Calculated properties

We ran LC-ωPBE on FeLaBa2O6 in Fm-3m, #225 (remark: not the ground state) and found that its Poisson's ratio from the Hill-averaged bulk and shear moduli is 0.308, its polycrystalline longitudinal sound velocity is 5.979 km s⁻¹, its v_t (polycrystal) is 3.147 km s⁻¹ and its θ_D^el is 429.7 K.
We ran the study of a defect (r2SCAN, against HSE06's band edges, with one trapped carrier's self-interaction removed) on interstitial Cu in Sc2MoO6 in P42/mnm and found that its ΔE_f of the defect at midgap under optimal growth conditions for its formation is 0.03 eV and its formation energy of interstitial Cu at mid-gap, referenced to elemental Cu is 0.03 eV.
When AlLi3SiO5 in Pna2_1, #33 is calculated with r2SCAN, the 3p orbital population per Al atom (occupied states) is 0.7, the occupied Al 3p band center relative to the valence band maximum is -3.79 eV, the 3p orbital population per Si atom (occupied states) is 0.9, the occupied Si 3p band center relative to the valence band maximum is -3.69 eV, the 2p orbital population per O atom (occupied states) is 5.3 and the occupied O 2p band center relative to the valence band maximum is -2.26 eV.
We ran r2SCAN+rVV10 on PdKHCl6 in P-1, #2 and found that its CBM effective mass is 3.70 m₀.